Q: What does DFT (r2SCAN) give for BaMgAsF (space group P4/nmm, no. 129) (for T = 300 K)?
A: The median free path (heat carriers) is 19 nm, the median speed (heat carriers) is 2.0 km/s and the median lifetime (heat carriers) is 11 ps.

Task: estimate the r²SCAN+rVV10 result for Ba2TmInSe5 (space group Cmc21, no. 36) (for T = 600 K).
Answer: median free path (heat carriers) 11 nm, median speed (heat carriers) 1.6 km/s and median lifetime (heat carriers) 6.4 ps

Q: What does DFT (r2SCAN) give for MgS (space group P63mc, no. 186) (for T = 300 K)?
A: The median free path (heat carriers) is 60 nm, the median speed (heat carriers) is 3.2 km/s and the median lifetime (heat carriers) is 17 ps.

Q: What does DFT (r2SCAN) give for half-Heusler ZrRhBi (for T = 600 K)?
A: The median free path (heat carriers) is 41 nm, the median speed (heat carriers) is 2.3 km/s and the median lifetime (heat carriers) is 16 ps.